Calculated properties

Na2HgO2 (I4/mmm) ((001) plane strained biaxially by -4.5%, remaining dimensions unchanged) was studied in PBE+D3, where its energy relative to the unstrained cell equals 18.41 meV/atom and its mean in-plane stress, positive in tension equals -4.788 GPa.
A-type yttrium oxide (P-3m1) ((10-10) plane strained biaxially by +2%, remaining dimensions unchanged) was studied in LDA, where its energy relative to the unstrained cell equals 10.87 meV/atom and its mean in-plane stress, positive in tension equals 6.489 GPa.
Within SevenNet-l3i5 (machine-learned potential), Cd2SeTe (P3m1) (+2.25% biaxial strain in the (0001) plane, other dimensions held) is found to have an energy relative to the unstrained cell of 8.626 meV/atom and a mean in-plane stress, positive in tension of 1.774 GPa.
Within PET-OMAD-S (machine-learned potential), beta-tin (I41/amd) (-2.4% (001) biaxial strain) is found to have an energy relative to the unstrained cell of 12.07 meV/atom and a mean in-plane stress, positive in tension of -3.175 GPa.